Compound & Symmetry & Method & Remark & Result \\
\hline
TaBiSrBaO$_6$ & Pc & hybrid DFT (HSE06) & - & unit cell volume (Z = 2) 306.0 Å³; volume per atom 15.30 Å³ \\
CuPbCs$_2$F$_6$ & I4/mmm & DFT (r2SCAN) & - & unit cell volume 367.0 Å³; number of atoms in the cell 20 \\
Ge$_5$SSe$_2$Te$_2$ & R3m & DFT (r2SCAN) & - & unit cell volume (hexagonal axes) 745.4 Å³; number of atoms in the cell 30; volume per atom 24.85 Å³ \\
Sn$_2$ZnNi & P-3m1 & DFT (r2SCAN) & - & unit cell volume 76.01 Å³; number of formula units Z 1 \\
ScIn$_5$N$_6$ & P31m & GFN1-xTB (tight binding) & - & unit cell volume 175.2 Å³; number of formula units Z 1 \\
K3In2Br5 & I4/mmm & r2SCAN+rVV10 & - & unit cell volume 700.0 Å³; number of atoms in the cell 20 \\
Al$_2$Ru & I4/mmm & DFT (r2SCAN) & - & unit cell volume 82.14 Å³; number of atoms in the cell 6; volume per atom 13.69 Å³ \\
Cd2Mn3O8 & C2/m & hybrid DFT (HSE06) & not the ground state & unit cell volume (26 atoms) 291.0 Å³; volume per atom 11.19 Å³ \\
CuMg$_5$ & P-62m & DFT (r2SCAN) & - & unit cell volume 118.1 Å³; number of atoms in the cell 6 \\
LiY12Co6 & Im-3 & DFT (r2SCAN) & - & unit cell volume 936.3 Å³; number of atoms in the cell 38 \\
PbZrSr$_2$O$_6$ & P4/mmm & SevenNet-l3i5 (machine-learned potential) & - & unit cell volume 152.4 Å³; number of atoms in the cell 10; volume per atom 15.24 Å³ \\
V$_3$WC$_4$ & Amm2 & hybrid DFT (HSE06) & - & unit cell volume (16 atoms) 183.7 Å³ \\
SnZrSe3Te & P21/m & PBE+D3(BJ) & - & unit cell volume (Z = 2) 319.6 Å³ \\
ScK$_2$BO$_4$ & I-4 & SevenNet-0 (machine-learned potential) & - & unit cell volume 230.3 Å³; number of formula units Z 2 \\
CuK$_4$RbO$_2$Te & P4/mmm & DFT (PBEsol) & - & unit cell volume (9 atoms) 259.7 Å³ \\
Au$_4$CdMg$_3$Ba$_3$ & Cm & DFT-LDA & - & unit cell volume (22 atoms) 550.7 Å³ \\
Ag$_2$Pt$_4$Mg$_2$B & I4/mmm & DFT (r2SCAN) & - & unit cell volume (18 atoms) 274.6 Å³ \\
Sn$_3$Pb$_5$TiRb$_2$Cs$_{10}$S$_4$ & P1 & r2SCAN+rVV10 & - & unit cell volume (Z = 1) 1091 Å³ \\
Mo$_3$ZrC$_2$N$_2$ & P-3m1 & DFT (PBEsol) & - & unit cell volume (8 atoms) 85.64 Å³ \\
CsLi$_7$P$_4$O$_{14}$ & P-1 & DFT (r2SCAN) & - & unit cell volume 625.0 Å³; number of formula units Z 2 \\
TiW5 & Cmmm & PET-MAD-S 1.6 (machine-learned potential) & - & unit cell volume 191.8 Å³; number of atoms in the cell 12 \\
NbTi$_2$N$_3$ & Pmmn & PET-MAD-S 1.6 (machine-learned potential) & - & unit cell volume 119.3 Å³; number of formula units Z 2 \\
BiZrSc & I4/mmm & TM & - & unit cell volume (Z = 4) 285.3 Å³ \\
ZnCd$_3$S$_2$Se$_2$ & Cm & DFT (r2SCAN) & - & unit cell volume 409.2 Å³; number of atoms in the cell 16 \\
A15 PtV$_3$ & Pm-3n & DFT (PBEsol) & - & unit cell volume 107.5 Å³; number of formula units Z 2 \\
BaPtGe3 & Fmm2 & DFT (PBEsol) & - & unit cell volume (20 atoms) 422.2 Å³ \\
NbTiO$_4$ & I-4m2 & DFT (PBE) & - & unit cell volume (12 atoms) 150.8 Å³ \\
Pb4CdTe2Se3 & Cm & BEEF-vdW & - & unit cell volume (20 atoms) 651.5 Å³ \\
PuLi$_2$Cs$_3$Br$_9$ & P-3m1 & r2SCAN+rVV10 & - & unit cell volume (Z = 1) 497.6 Å³ \\
AlZn$_2$CsTe$_4$ & Cmc2$_1$ & DFT (r2SCAN) & - & unit cell volume (Z = 4) 1088 Å³; volume per atom 33.99 Å³ \\
AlCu$_2$Ta & P4/mmm & DFT (r2SCAN) & - & unit cell volume 54.96 Å³; number of atoms in the cell 4; volume per atom 13.74 Å³ \\
W5Pb & Cmmm & DFT (r2SCAN) & - & unit cell volume (12 atoms) 202.7 Å³ \\